1. W<sub>5</sub>Ta<sub>2</sub>Mo<sub>2</sub> (Immm): WC (remark: doubtful: it includes the strain energy of another functional's geometry) mixing energy relative to W<sub>5</sub>Mo<sub>4</sub> and W<sub>5</sub>Ta<sub>4</sub> in the I4/mmm structure -70.45 meV atom⁻¹